Hg2GaCl5 (P2/c, no. 13); r2SCAN+rVV10; cell volume V 432.0 Å³; number of atoms in the cell 16
SrCaGe4O10 (P1, no. 1); MACE-MPA-0 (machine-learned potential); unit cell volume 195.1 Å³; number of formula units Z 1
Li4Sc2Si2O9 (P1, no. 1); DFT (r2SCAN); cell volume 205.9 Å³; number of formula units Z 1; volume per atom 12.11 Å³
BaSr3Hf4O12 (P4/mmm); hybrid DFT (HSE06); unit cell volume 282.4 Å³; number of formula units Z 1; volume per atom 14.12 Å³
TiCoAl2 (P4/mmm, no. 123); MACE-MPA-0 (machine-learned potential); unit-cell volume 55.97 Å³; number of formula units Z 1
CuBiS2 (R-3m, no. 166); SevenNet-0 (machine-learned potential); unit-cell volume (hexagonal axes, Z = 3) 239.9 Å³
Sr2PdPtGe6 (Amm2, no. 38); hybrid DFT (HSE06); unit cell volume (Z = 2) 412.1 Å³
MnAlSi (P4/nmm, no. 129); DFT-PBEsol; cell volume (6 atoms) 81.89 Å³
CaAl2O4 (P2_1, no. 4); r2SCAN+rVV10; unit cell volume (Z = 4) 352.8 Å³
Ca3YGa4 (P4/mmm, no. 123); DFT (r2SCAN); unit cell volume (Z = 1) 190.7 Å³
MnRuF6 (R-3, no. 148); DFT (r2SCAN); conventional cell volume (hexagonal axes) 309.6 Å³; number of atoms in the cell 24
Sr2SiO4 (I4/mmm, no. 139); DFT (r2SCAN); cell volume (Z = 2) 168.7 Å³
Be4Se3S (Amm2); DFT-PBEsol; cell volume 271.0 Å³; number of formula units Z 2; volume per atom 16.93 Å³
ZrTa (P-3m1, no. 164); optB86b-vdW; unit cell volume (Z = 2) 80.75 Å³
scheelite-type BaWO4; DFT-PBE; conventional cell volume (Z = 4) 422.3 Å³
Rh3ZnGa2 (P4/mmm); DFT (r2SCAN); volume of the unit cell (Z = 1) 80.46 Å³
V2TiReS8 (Amm2); rVV10; cell volume (Z = 4) 873.0 Å³
CsBiMoSe5 (P1, no. 1); DFT (r2SCAN); cell volume V (Z = 8) 2186 Å³
Zr3TiC2Pb2 (P3m1); HISS+SOC; cell volume 139.4 Å³; number of formula units Z 1
Fe6PdNi5 (Cmmm, no. 65); DFT-PBEsol; unit-cell volume (Z = 2) 269.0 Å³
Hf3Ta2Ir3 (Cmcm, no. 63); DFT (r2SCAN); conventional cell volume (Z = 4) 608.0 Å³; volume per atom 19.00 Å³
Sc3AlN4 (Pm-3m, no. 221); hybrid DFT (HSE06); unit cell volume 85.80 Å³; number of formula units Z 1
SnGe (Imm2, no. 44); GFN1-xTB (tight binding); conventional cell volume 452.9 Å³; number of atoms in the cell 16
U9B2N9 (C2/m, no. 12); DFT (r2SCAN); unit cell volume (40 atoms) 556.8 Å³